DFT results

At the r2SCAN+rVV10 level, the 237Np Mössbauer resonance in AtNpO [P4/nmm] shows a δ(Np) relative to NpAl2 of 26 mm/s.

According to DFT-r2SCAN, the 237Np Mössbauer resonance in Ca2NpO8Pa [P2/m] has a δ(Np) relative to NpAl2 of -69 mm/s, a signed quadrupole coupling constant (QCC) of Np of -129.65 mm/s, a V_zz(Np) of -66.3 ×10²¹ V/m² and an EFG asymmetry parameter η at the Np site of 0.42.

At the DFT-r2SCAN level, the 237Np Mössbauer resonance in Ba3MgNp2O9 [C2] shows a δ(Np) relative to NpAl2 of -39 mm/s.